ScTiIrNi (F4̄3m, #216), (110) surface plane, t_film = 6.6 Å
functional: PBEsol+DMFT
γel: 12.352 mJ/(mol K²)

Ti3RuTe6 (R-3)
functional: DFT (r2SCAN)
convex hull distance ΔE_hull: 65 meV per atom
atomization energy per atom: 4.10 eV/atom
density of states at the Fermi level: 0.37 per eV per atom
bare Sommerfeld coefficient: 8.8 mJ/(mol K²)
mass density: 6.86 g cm⁻³
formation energy per atom including spin-orbit coupling: -0.692 eV/atom

CaYAuIn (P4mm)
functional: DFT (r2SCAN)
convex hull distance ΔE_hull: 29 meV per atom
atomization energy per atom: 3.75 eV/atom
density of states at the Fermi level: 0.53 per eV per atom
bare Sommerfeld coefficient: 5.04 mJ/(mol K²)
mass density: 7.18 g cm⁻³
formation energy per atom including spin-orbit coupling: -0.753 eV/atom

H₂V₂O₅ (C2/m, #12), biaxial ε∥ = +2.4%, (001) plane
functional: PBEsol+DMFT
γel: 128.34 mJ/(mol K²)